First-principles data

| crystal | space group | case | functional | result |
|---|---|---|---|---|
| Sc<sub>8</sub>O | P-3m1 | - | r2SCAN meta-GGA | density 3.18 g/cm³; energy above competing phases 14 meV/atom; cohesive energy 4.60 eV/atom; states at Fermi level 0.78 per eV per atom |
| Nb<sub>4</sub>ZrB<sub>6</sub> | Cmmm | - | r2SCAN meta-GGA | density 7.182 g/cm³; mean distance to the nearest neighbour 2.122 Å; lattice constant a 3.169 Å; lattice constant b 22.97 Å; lattice constant c 3.351 Å; mean distance from the Zr site to its 12 nearest neighbours 2.508 Å |
| GeWO<sub>5</sub> | Pc | nonmagnetic calculation | r²SCAN+rVV10 | density 6.99 g/cm³; cohesive energy 5.84 eV/atom |
| BaMn2V2O8 | R-3 | - | r²SCAN+U | density 4.58 g/cm³; energy above competing phases 12 meV/atom |